| Compound | Space group | Method | Remark | Result |
|---|---|---|---|---|
| monoclinic SnGeSTe | Pm, no. 6 | rev-vdW-DF2 | - | unit cell volume 116.2 Å³; number of formula units Z 1; volume per atom 29.04 Å³ |
| 3C-SiC | - | PET-OMAD-S (machine-learned potential) | - | unit cell volume 82.77 Å³; number of formula units Z 4; volume per atom 10.35 Å³ |
| orthorhombic LuO(NO3) | Pcca, no. 54 | r²SCAN+D4 | - | unit cell volume (Z = 4) 266.6 Å³ |
| cubic K2LiAlH6 | Fm-3m, no. 225 | DFT (LDA) | - | unit cell volume 434.3 Å³; number of formula units Z 4 |
| triclinic C18H14F4N2O2 | P-1, no. 2 | r²SCAN+rVV10 | - | unit cell volume 365.6 Å³; number of formula units Z 1 |
| orthorhombic EuIrSnGe | Cmc21, no. 36 | DFT (r2SCAN) | - | unit cell volume (Z = 4) 349.0 Å³ |
| Sc6O2N | R-3 | DFT (r2SCAN) | - | unit cell volume (hexagonal axes) 427.7 Å³; number of formula units Z 3; volume per atom 15.84 Å³ |
| tetragonal GeSe2 | I-42d, no. 122 | DFT (PBEsol) | doubtful: it relaxed to a cell whose proportions differ from the given one's by over 8% | unit cell volume 330.5 Å³; number of formula units Z 4; volume per atom 27.54 Å³ |
| tetragonal TiNbGe | I4/mmm, no. 139 | optB88-vdW | - | unit cell volume (12 atoms) 207.5 Å³; volume per atom 17.29 Å³ |
| C22H10Cl4N2 | P-1 | HSE06+D3 | - | unit cell volume 481.3 Å³; number of atoms in the cell 38 |
| CoCl2 | Pnnm | r²SCAN+rVV10 | - | unit cell volume 116.2 Å³; number of formula units Z 2 |
| monoclinic Li14Si3O13 | C2, no. 5 | DFT (r2SCAN) | - | unit cell volume (Z = 2) 551.4 Å³; volume per atom 9.190 Å³ |